wurtzite-stannite Cu2HgSe4Si, mercury-site vacancy, under the most favorable growth conditions for the defect by r2SCAN with HSE06 band edges (remark: further charges may be stable) → defect formation energy E^f for a mid-gap Fermi level 0.91 eV
hexagonal CScSeZr (P63mc, no. 186) by r2SCAN meta-GGA → atomic volume 16.4 Å³/atom